Simulation summary

crystal  space group  method  result
monoclinic CsRbSe5  Cm, monoclinic  r2SCAN+rVV10  elastic modulus c11 35.7 GPa; elastic modulus c12 19.1 GPa; elastic modulus c13 14.2 GPa; elastic modulus c22 33.0 GPa; elastic modulus c23 11.0 GPa; elastic modulus c33 29.5 GPa
monoclinic Bi6CoO16S2  C2, monoclinic  r2SCAN+U  elastic modulus c46 -2.6 GPa
monoclinic Cu3(PO4)2·H2O  C2/c, monoclinic  r2SCAN  elastic modulus c44 41.0 GPa; elastic modulus c55 25.2 GPa; elastic modulus c66 50.4 GPa; elastic modulus c15 -6.5 GPa; elastic modulus c25 -13.9 GPa; elastic modulus c35 -11.3 GPa
triclinic MgO7P2Sn  P-1, triclinic  r2SCAN  elastic modulus c24 -13.2 GPa; elastic modulus c25 -0.5 GPa; elastic modulus c26 -15.1 GPa; elastic modulus c34 -19.4 GPa; elastic modulus c35 10.8 GPa; elastic modulus c36 -5.9 GPa
monoclinic niobium dioxide  P21/c, monoclinic  r2SCAN  elastic modulus c44 105 GPa; elastic modulus c55 93.0 GPa; elastic modulus c66 88.3 GPa; elastic modulus c15 30.8 GPa; elastic modulus c25 -5.7 GPa; elastic modulus c35 23.2 GPa
orthorhombic Pd4Si  Cmmm, orthorhombic  r2SCAN  elastic modulus c44 45.3 GPa; elastic modulus c55 96.1 GPa; elastic modulus c66 49.5 GPa
orthorhombic Ag3PtY2  Pmm2, orthorhombic  r2SCAN  elastic modulus c11 86.0 GPa; elastic modulus c12 45.0 GPa; elastic modulus c13 45.5 GPa; elastic modulus c22 128 GPa; elastic modulus c23 106 GPa; elastic modulus c33 130 GPa
triclinic C15H13KN2OS2  P-1, triclinic  r2SCAN+rVV10  elastic modulus c44 8.7 GPa; elastic modulus c55 1.9 GPa; elastic modulus c66 2.5 GPa; elastic modulus c14 0.7 GPa; elastic modulus c15 0.2 GPa; elastic modulus c16 -2.3 GPa
rhombohedral Ag2Ca4Ge  R-3m, rhombohedral  r2SCAN  elastic modulus c11 63.1 GPa; elastic modulus c12 23.4 GPa; elastic modulus c13 20.2 GPa; elastic modulus c33 57.1 GPa; elastic modulus c44 22.7 GPa; elastic modulus c14 3.4 GPa
orthorhombic silicon diselenide  -  r2SCAN+rVV10  elastic modulus c44 6.6 GPa; elastic modulus c55 0.7 GPa; elastic modulus c66 10.7 GPa
Y4BiAs2Se  P2/m  r2SCAN+rVV10  elastic modulus c46 20.5 GPa
Bi  C2/m  r2SCAN+rVV10  elastic modulus c11 69.1 GPa; elastic modulus c12 27.7 GPa; elastic modulus c13 23.5 GPa; elastic modulus c22 84.8 GPa; elastic modulus c23 28.5 GPa; elastic modulus c33 84.1 GPa
monoclinic Na2Mn2(C2O4)3·2H2O  P21/c, monoclinic  r2SCAN+U+rVV10  elastic modulus c46 1.3 GPa
YbCoGe2  Cmcm  r2SCAN  elastic modulus c11 144 GPa; elastic modulus c12 66.9 GPa; elastic modulus c13 57.2 GPa; elastic modulus c22 171 GPa; elastic modulus c23 100 GPa; elastic modulus c33 153 GPa
tetragonal Sb3SiZr2  P-4m2, tetragonal  r2SCAN  elastic modulus c11 177 GPa; elastic modulus c12 70.6 GPa; elastic modulus c13 50.6 GPa; elastic modulus c33 209 GPa; elastic modulus c44 47.6 GPa; elastic modulus c66 96.6 GPa
trigonal Se6TaTi2  P-31m, trigonal  r2SCAN+rVV10  elastic modulus c11 134 GPa; elastic modulus c12 28.8 GPa; elastic modulus c13 11.4 GPa; elastic modulus c33 44.0 GPa; elastic modulus c44 14.4 GPa; elastic modulus c15 4.6 GPa